{"formula": "Sn2Te3", "sg": "R-3m", "xc": "HSEsol", "DOS within ~0.2 eV of E_F [states/eV per atom]": 0.283}
{"formula": "anatase (TiO2)", "case": "Ti vacancy paired with an O vacancy", "xc": "r²SCAN", "remark": "the host may rearrange around v_O–v_Ti(+1); the host may rearrange around v_O–v_Ti(0)", "metastable charge-state transition level (1+/0) referenced to the VBM [eV]": 0.91}
{"formula": "Rb3Sr2PtO6", "sg": "C2/m", "xc": "r²SCAN", "electron band mass [m₀]": 24.00}
{"formula": "Li2YAtO6", "sg": "R-3", "xc": "r²SCAN", "electron effective mass for density of states calculations [m₀]": 2.7, "effective density of states in the conduction band at 300 K [cm^-3]": 1.1e+20, "energy difference between the first and second conduction bands [eV]": 4.99, "effective mass of a hole (m*_h) [m₀]": 4.5, "hole density-of-states effective mass [m₀]": 10, "effective density of states in the valence band at 300 K [cm^-3]": 8e+20}
{"formula": "Li4RuSiO6", "sg": "C2", "xc": "r²SCAN", "net magnetic moment μ [μB/atom]": 0.17}
{"formula": "InPbSb", "sg": "P6_3mc", "case": "+3% biaxial strain in the (0001) plane", "xc": "TM", "energy relative to the unstrained structure [meV per atom]": 9.994, "average in-plane stress (σ_xx + σ_yy)/2 (tensile > 0) [GPa]": 1.433}
{"formula": "La2NiSn3", "sg": "Pmm2", "case": "on the lattice of La2NiGe3", "xc": "r2SCAN+rVV10", "DOS within ~0.2 eV of E_F [states/eV per atom]": 0.464}
{"formula": "Nb2WMn", "sg": "Fm-3m", "xc": "r²SCAN", "Bader volume averaged over Nb sites [Å³]": 15.1, "Bader volume averaged over W sites [Å³]": 20.5, "Bader volume averaged over Mn sites [Å³]": 13.8}
{"formula": "NiAuAl2", "sg": "R3m", "xc": "PBEsol", "C13 [GPa]": 100.1, "C33 [GPa]": 245.9, "C44 [GPa]": 55.90, "Poisson's ratio (Voigt–Reuss–Hill average)": 0.362, "aggregate compressional wave velocity V_P [km/s]": 4.532, "polycrystalline shear wave velocity [km/s]": 2.108}
{"formula": "CdMoN2", "sg": "P6_3/mmc", "xc": "SevenNet-0 (machine-learned potential)", "volume [Å3/atom]": 11.0}
{"formula": "Rb2Th(SH)2S2", "sg": "C2/m", "xc": "r2SCAN+rVV10", "ΔE_f [eV/atom]": -1.32}
{"formula": "Ca3YPt8", "sg": "R3m", "xc": "r²SCAN", "nearest-neighbour Pt–Pt distance [angstrom]": 2.69, "NN Ca–Pt separation [angstrom]": 3.13, "NN Y–Pt separation [angstrom]": 3.14}
{"formula": "4H-SiC", "case": "Fe substitutional on Si, site 2b at 1/3 2/3 0.25, in the growth that favours it most", "xc": "r2SCAN with HSE06 band edges", "defect formation energy at mid-gap [eV]": 3.16}
{"formula": "AgAu3ZnGa", "sg": "P2_1/m", "xc": "r²SCAN", "unscreened free-electron (Drude) plasma energy [eV]": 6.42, "unscreened plasma energy (minimum over polarisation directions) [eV]": 6.26, "−Re(ε)/Im(ε) at a wavelength of 633 nm": 1.2, "solar-weighted absorptance of an optically thick sample [%]": 21, "visible light transmittance of a 10 nm film [%]": 25, "width of the hyperbolic frequency range [eV]": 0.00}
{"formula": "Sr2NiCu3Si2", "sg": "P3m1", "xc": "r²SCAN", "Sr 4d contribution to N(E_F) in states per eV per Sr atom": 0.40, "Ni 3d contribution to N(E_F) in states per eV per Ni atom": 0.64, "Cu 3d contribution to N(E_F) in states per eV per Cu atom": 0.086, "Si 3p contribution to N(E_F) in states per eV per Si atom": 0.39}
{"formula": "Ba2IrGe2", "sg": "C2/m", "xc": "r²SCAN", "volume [Å3/atom]": 28.9}